Compound	Space group	Method	Result
KPrS2	R-3m	r2SCAN+rVV10	avg. Bader vol. (K) 21.1 Å^3; avg. Bader vol. (Pr) 20.0 Å^3; avg. Bader vol. (S) 35.3 Å^3
ThHfN2Te	#11	r2SCAN	avg. Bader vol. (Th) 20.5 Å^3; avg. Bader vol. (Hf) 13.0 Å^3; avg. Bader vol. (N) 14.9 Å^3; avg. Bader vol. (Te) 43.3 Å^3
Ta2V3Mo6	C2/m	r2SCAN	avg. Bader vol. (Ta) 16.6 Å^3; avg. Bader vol. (V) 11.5 Å^3; avg. Bader vol. (Mo) 16.9 Å^3
YRh4Ga3	#166	r2SCAN	avg. Bader vol. (Y) 12.9 Å^3; avg. Bader vol. (Rh) 17.8 Å^3; avg. Bader vol. (Ga) 12.2 Å^3
Pr14C14Cl9	Pc	r2SCAN	avg. Bader vol. (Pr) 21.0 Å^3; avg. Bader vol. (C) 15.4 Å^3; avg. Bader vol. (Cl) 28.5 Å^3
FePd12Cu6	#148	r2SCAN	avg. Bader vol. (Fe) 10.5 Å^3; avg. Bader vol. (Pd) 15.3 Å^3; avg. Bader vol. (Cu) 11.4 Å^3
Ba2Ir2ZnSn3	#8	r2SCAN	avg. Bader vol. (Ba) 28.0 Å^3; avg. Bader vol. (Ir) 26.8 Å^3; avg. Bader vol. (Zn) 18.3 Å^3; avg. Bader vol. (Sn) 26.6 Å^3
Ti3AuGa2	#123	r2SCAN	avg. Bader vol. (Ti) 11.7 Å^3; avg. Bader vol. (Au) 21.8 Å^3; avg. Bader vol. (Ga) 19.3 Å^3
LiTl2AgF8	P-1	r2SCAN	avg. Bader vol. (Li) 3.6 Å^3; avg. Bader vol. (Tl) 14.8 Å^3; avg. Bader vol. (Ag) 18.5 Å^3; avg. Bader vol. (F) 14.1 Å^3
YZrGa	#139	r2SCAN	avg. Bader vol. (Y) 18.3 Å^3; avg. Bader vol. (Zr) 20.5 Å^3; avg. Bader vol. (Ga) 32.5 Å^3
Y3CuGa3	#12	r2SCAN	avg. Bader vol. (Y) 17.3 Å^3; avg. Bader vol. (Cu) 19.7 Å^3; avg. Bader vol. (Ga) 26.8 Å^3
Nb3FeRu2	#65	r2SCAN	avg. Bader vol. (Nb) 13.9 Å^3; avg. Bader vol. (Fe) 13.8 Å^3; avg. Bader vol. (Ru) 18.7 Å^3
MnCo3Zn	Cmcm	r2SCAN	avg. Bader vol. (Mn) 11.0 Å^3; avg. Bader vol. (Co) 11.9 Å^3; avg. Bader vol. (Zn) 11.5 Å^3
Ta2VRu	#123	r2SCAN	avg. Bader vol. (Ta) 15.6 Å^3; avg. Bader vol. (V) 11.8 Å^3; avg. Bader vol. (Ru) 19.2 Å^3
YRh4Sn6	#121	r2SCAN	avg. Bader vol. (Y) 16.7 Å^3; avg. Bader vol. (Rh) 20.3 Å^3; avg. Bader vol. (Sn) 22.4 Å^3
KTlReCl6	P-31c	r2SCAN+rVV10	avg. Bader vol. (K) 22.1 Å^3; avg. Bader vol. (Tl) 33.2 Å^3; avg. Bader vol. (Re) 13.4 Å^3; avg. Bader vol. (Cl) 32.2 Å^3
DyCoSi	#62	r2SCAN	avg. Bader vol. (Dy) 15.8 Å^3; avg. Bader vol. (Co) 15.1 Å^3; avg. Bader vol. (Si) 18.6 Å^3
Ba2Cu3F12	#2	r2SCAN	avg. Bader vol. (Ba) 23.3 Å^3; avg. Bader vol. (Cu) 7.4 Å^3; avg. Bader vol. (F) 12.9 Å^3
Sc3Mn7B2	#166	r2SCAN	avg. Bader vol. (Sc) 11.5 Å^3; avg. Bader vol. (Mn) 15.6 Å^3; avg. Bader vol. (B) 11.1 Å^3
V5Ni4Pt	#123	r2SCAN	avg. Bader vol. (V) 10.2 Å^3; avg. Bader vol. (Ni) 13.7 Å^3; avg. Bader vol. (Pt) 17.2 Å^3
Cs3SrZn2F9	P-3m1	r2SCAN	avg. Bader vol. (Cs) 30.1 Å^3; avg. Bader vol. (Sr) 16.1 Å^3; avg. Bader vol. (Zn) 8.9 Å^3; avg. Bader vol. (F) 14.1 Å^3
Li2MnBr4	#65	r2SCAN+U	avg. Bader vol. (Li) 4.0 Å^3; avg. Bader vol. (Mn) 12.2 Å^3; avg. Bader vol. (Br) 36.7 Å^3
GdPdCd	#189	r2SCAN	avg. Bader vol. (Gd) 18.7 Å^3; avg. Bader vol. (Pd) 24.8 Å^3; avg. Bader vol. (Cd) 22.5 Å^3
ZrTi2InN	#123	r2SCAN	avg. Bader vol. (Zr) 15.2 Å^3; avg. Bader vol. (Ti) 12.4 Å^3; avg. Bader vol. (In) 27.6 Å^3; avg. Bader vol. (N) 12.3 Å^3